According to r2SCAN, orthorhombic Th₃UC₄ in Cmmm, #65 (remark: the magnetic order is undecided) has a total magnetic moment of 0.00 μB per formula unit.

According to r2SCAN+U, tetragonal K₂CuPdF₆ in I4/mmm, #139 has a total magnetic moment of 0.00 μB per formula unit.

At the r2SCAN level, trigonal potassium fluorogermanate shows a total magnetic moment of 0.00 μB per formula unit.

According to PW91, monoclinic V₂WTiO₈ in Pm, #6 (remark: another spin order may be lower) has a total magnetic moment of 3.30 μB per formula unit.

At the r2SCAN+U level, rhombohedral Cr₄Ge₂O₉ in R32, #155 shows a total magnetic moment of 0.00 μB per formula unit.

According to r2SCAN, tetragonal WMnNi₂ in I4/mmm, #139 has a total magnetic moment of 2.29 μB per formula unit.

According to r2SCAN+rVV10, tetragonal MgC₂ (magnesium acetylide) in P4₂/mnm, #136 has a total magnetic moment of 0.00 μB per formula unit.

At the AM05 level, tetragonal RbMnSe₂ in I4̄m2, #119 shows a total magnetic moment of 4.0 μB per formula unit.

At the PBE level, monoclinic LuAg₂RuO₄ in C2/m, #12 (remark: another spin order may be lower) shows a total magnetic moment of 1.00 μB per formula unit.

At the PBEsol level, half-Heusler ErNiSb (remark: other calculations of this phase find no net moment) shows a total magnetic moment of 2.84 μB per formula unit.

At the PBEsol level, tetragonal Ti₃Cu₄ in I4/mmm, #139 shows a total magnetic moment of 0.37 μB per formula unit.

According to PBE, monoclinic Mn(SO₄)(OH) in C2/c, #15 has a total magnetic moment of 0.00 μB per formula unit.

According to r2SCAN, rhombohedral CaLa₂NbO₆ in R3̄, #148 has a total magnetic moment of 1.0 μB per formula unit.

At the HSE06 level, orthorhombic Mn₃Al₂Si in Cmmm, #65 (remark: another spin order may be lower) shows a total magnetic moment of 9.07 μB per formula unit.

At the r2SCAN level, D022 VPd₃ shows a total magnetic moment of 0.00 μB per formula unit.

According to r2SCAN+rVV10, orthorhombic CsNdCdTe₃ in Cmcm, #63 (remark: 4f moments left out) has a total magnetic moment of 0.00 μB per formula unit.

According to r2SCAN+U, monoclinic LiVMoO₆ in P2, #3 has a total magnetic moment of 0.00 μB per formula unit.

According to r2SCAN, hexagonal SrTe (strontium telluride) in P6₃/mmc, #194 has a total magnetic moment of 0.00 μB per formula unit.

At the r2SCAN level, Sr2TiMnO6 in Fm-3m (remark: other calculations of this phase find no net moment) shows a total magnetic moment of 3.0 μB per formula unit.

At the r2SCAN+rVV10 level, MnBiTe3 in C2/m shows a total magnetic moment of 0.00 μB per formula unit.

According to r2SCAN+U, monoclinic Ca₆Co₅O₁₅ in C2, #5 has a total magnetic moment of 1.00 μB per formula unit.

According to r2SCANh, V3GaO8 in Cm has a total magnetic moment of 2.00 μB per formula unit.

According to r2SCAN+rVV10, monoclinic CuMnTe₄ in P2₁/c, #14 has a total magnetic moment of 4.15 μB per formula unit.

At the r2SCAN level, tetragonal B₂AsP in I4̄2d, #122 shows a total magnetic moment of 0.00 μB per formula unit.

According to PBEsol, Y2Ni2Se in R-3m has a total magnetic moment of 0.28 μB per formula unit.

At the HSE06+D3 level, monoclinic AuAlSnTe₄ in P2/m, #10 shows a total magnetic moment of 0.00 μB per formula unit.

At the r2SCAN+rVV10 level, monoclinic HeCdV₂O₆ in C2/m, #12 shows a total magnetic moment of 0.00 μB per formula unit.

According to PBEsol, rhombohedral TiBiSc₂O₆ in R3, #146 (remark: another spin order may be lower) has a total magnetic moment of 0.95 μB per formula unit.

According to PBEsol, orthorhombic LiGaAl in Cmmm, #65 has a total magnetic moment of 0.00 μB per formula unit.

At the r2SCAN+rVV10 level, Ho4Zr3O12 in P-1 (remark: 4f moments left out) shows a total magnetic moment of 0.00 μB per formula unit.

At the HSE06 level, monoclinic NbFe₂Ni₈ in C2/m, #12 shows a total magnetic moment of 11.25 μB per formula unit.

At the r2SCAN level, orthorhombic CuGePS in Pca2₁, #29 shows a total magnetic moment of 0.00 μB per formula unit.